Computed values

Hg3Nb2(SO4)F10 (No. 43) / r²SCAN+rVV10 / energy above hull: 0.0 meV/atom / cohesive energy: 4.37 eV/atom / density: 5.73 g/cm³ / formation energy with spin-orbit coupling: -2.407 eV/atom
RaSr2Te3 (No. 164) / r²SCAN+rVV10 / distance to the next valence band: 0.00 eV
TaWMoAs3 (No. 146) / HSE06 / density of states within about 0.2 eV of the Fermi level: 0.479 states/eV per atom
MgHgSn2P4 (No. 82), vacant phosphorus site (Va_P) / r²SCAN+rVV10 with HSE06 band edges (remark: further charges may be stable) / transition level above valence band (0/-1): 0.84 eV / transition level below conduction band (0/-1): 0.51 eV